DFT-r2SCAN run on Sc2Pd2Zn3 in C2/m finished: states at the Fermi level per eV per atom of its element (Sc 3d) = 0.97, states at the Fermi level per eV per atom of its element (Pd 4d) = 0.12, states at the Fermi level per eV per atom of its element (Zn 3d) = 0.011
DFT-PBEsol run on NaCu3O2 in P2 finished: lowest optical phonon at the zone centre (negative if imaginary) = 35.54 cm⁻¹